Task: estimate the r²SCAN result for tetragonal Sc-Zr-Co compound ScZr2Co3 (space group P4/mmm).
Answer: formation energy per atom -0.33 eV/atom

Task: estimate the r2SCAN+rVV10 with HSE06 band edges result for an Ag-site vacancy (VAg) in monoclinic AgCuGa2Te2Se2 (space group C2) (under the most favorable growth conditions for the defect).
Answer: E_form at the VBM (q = 0) 0.46 eV and E_form at the VBM (q = -1) 0.51 eV

Task: estimate the r2SCAN+U and HSE06 result for FeB2O4 (space group P-1).
Answer: band center of the strongest IR absorption 1008 cm^-1, infrared intensity I_IR of the strongest IR-active phonon 1838 km/mol, total infrared absorption intensity 6332 km/mol and highest polar LO phonon frequency 1246 cm^-1

Task: estimate the HSE result for hexagonal KBa3Sb2BO3 (space group P-6m2).
Answer: computed E_g^dir 1.30 eV, computed energy gap including spin-orbit interaction 1.11 eV, theoretical density 4.61 g/cm³ and formation energy ΔE_cp relative to the most competing phases 53 meV/atom

When unstrained CaCuO2 (P4/mmm) is measured, the band gap is 1.5 eV.
Task: estimate the MS2 result for infinite-layer CaCuO2 (-1.6% isotropic strain within the (110) plane).
Answer: computed bandgap energy 0.00 eV

Task: estimate the r²SCAN result for hexagonal La-Y-Mg compound La2YMg6 (space group P6/mmm).
Answer: C11 84.3 GPa, C12 18.2 GPa, C13 16.7 GPa, C33 58.9 GPa and C44 17.5 GPa

Q: What does r2SCAN+rVV10 give for hexagonal aluminum selenide (AlSe) (space group P6_3/mmc)?
A: The formation energy per atom is -0.82 eV/atom.

Task: estimate the HSE result for monoclinic indium scandium phosphide (In2Sc3P5) (space group C2/m).
Answer: computed bandgap energy 0.00 eV

Task: estimate the r²SCAN result for monoclinic Sr-Rh-Pd-Au compound Sr8RhPdAu2 (space group P2/m).
Answer: rigidity modulus 10.4 GPa, elastic modulus 27.2 GPa, Poisson's ratio 0.31, theoretical density 4.58 g/cm³, modulus of hydrostatic compression 23.3 GPa and universal anisotropy 0.47

Q: What does r2SCAN+rVV10 give for orthorhombic BaBAsS4 (space group Pnma) (temperature: 600 K)?
A: The median mean free path (MFP) of heat-conducting phonons is 8.0 nm, the median v_g of heat-carrying phonons is 2.0 km/s and the median relaxation time of heat-carrying phonons is 3.7 ps.

Task: estimate the r²SCAN result for melt-quenched amorphous NiWN (atomic ratio Ni:W:N = 52:36:12) (remark: a learned potential made the glass; not converged).
Answer: thermopower at 300 K 1.0 μV K⁻¹

Q: What does r²SCAN give for orthorhombic Lu-Ni compound LuNi (space group Pnma)?
A: The abs. cross section per particle volume (small sphere in water, 400–700 nm) is 17 μm²/μm³ and the abs. cross section per particle volume (small sphere in water, 700–1350 nm) is 4.8 μm²/μm³.

Task: estimate the r2SCAN with HSE06 band edges result for a Cu-site vacancy (VCu) in tetragonal Cu2AlBSe4 (space group I-4) (growth environment most conducive to this defect, lattice site 2c (0, 0.5, 0.25)).
Answer: formation energy with the Fermi level at midgap -0.70 eV

Q: What does r²SCAN give for tetragonal calcium ruthenium iridium silicide (Ca2RuIrSi2) (space group P-4m2) (remark: metallic, and in good metals electrons carry most of the heat)?
A: The bulk/shear modulus ratio is 1.45, the longitudinal sound velocity is 5.11 km/s, the transverse speed of sound is 3.06 km/s, the v_m is 3.39 km/s, the T_Debye is 373 K and the amorphous limit of the lattice thermal conductivity is 0.85 W/(m·K).

Q: What does r²SCAN give for tetragonal beryllium cadmium oxide (BeCdO2) (space group I-42d) (-1% strain applied along the [100] axis)?
A: The unit cell dimension c is 7.746 angstrom, the theoretical density is 6.103 g/cm³, the mean nearest-neighbour (NN) spacing is 1.801 angstrom, the shortest Cd–neighbor distance in the first coordination shell is 2.220 angstrom, the maximum distance from Cd to its first-shell neighbors is 2.225 angstrom and the average transverse strain is 0.461 %.

In experiments on CrPt3 (Pm-3m), the ordered moment is 2.22 μB (for Cr, 300 K, ordered alloy).
Task: estimate the SCAN result for L12 CrPt3 (space group Pm-3m).
Answer: electronic density of states near the Fermi level (within about 0.2 eV) 1.185 states/eV per atom, ⟨v_F⟩ 3.202 10⁵ m/s, spin polarization near E_F 54.59 % and maximum site-projected spin moment 3.111 μ_B

Task: estimate the r2SCAN+rVV10 result for orthorhombic francium lithium aluminum arsenide (Fr2LiAlAs2) (space group Ibam).
Answer: zz component of the Fr electric-field-gradient tensor in its principal axis system -5.12 ×10²¹ V/m², asymmetry parameter of the electric field gradient at Fr 0.87, zz component of the Li electric-field-gradient tensor in its principal axis system 0.127 ×10²¹ V/m², asymmetry parameter of the electric field gradient at Li 0.10, Li NQCC (absolute value) 0.123 MHz and highest ν_NQR(Li) 0.062 MHz

Q: What does r²SCAN give for monoclinic BaSr(CO3)2 (space group C2/c)?
A: The energy above the convex hull is 15 meV/atom, the cohesive energy of the solid is 6.05 eV/atom and the theoretical density is 3.94 g/cm³.

Q: What does r²SCAN give for monoclinic barium tungsten nitride (BaWN3) (space group C2/m)?
A: The C44 is 62.4 GPa, the C55 is 43.2 GPa, the C66 is 40.7 GPa, the C15 is -12.8 GPa, the C25 is 2.3 GPa and the C35 is -1.8 GPa.

Task: estimate the r²SCAN result for monoclinic Sr-Pt-Ag-Zn compound Sr2PtAgZn6 (space group C2/m).
Answer: zz component of the Sr electric-field-gradient tensor in its principal axis system 3.27 ×10²¹ V/m², asymmetry parameter of the electric field gradient at Sr 0.74, Sr NQCC (absolute value) 24.1 MHz, highest ν_NQR(Sr) 3.83 MHz and zz component of the Ag electric-field-gradient tensor in its principal axis system -7.74 ×10²¹ V/m²

Q: What does HSE give for trigonal potassium silver nickel chloride (K3Ag2NiCl9) (space group P-3m1)?
A: The maximum absolute site-projected moment within Ni spheres is 1.59 μ_B.

Task: estimate the r²SCAN result for Zn4SeS2Te (space group Cm).
Answer: computed lowest direct band-gap energy E_dir 1.222 eV

Q: What does r²SCAN give for TbRhGe2 (space group Immm)?
A: The average QTAIM atomic volume of Tb is 17.0 Å^3, the average QTAIM atomic volume of Rh is 19.9 Å^3 and the average QTAIM atomic volume of Ge is 19.2 Å^3.

Q: What does r²SCAN give for monoclinic copper chromium hafnium sulfide (CuCrHfS4) (space group Cm)?
A: The specific heat at constant volume at 298 K is 0.372 J/(g K).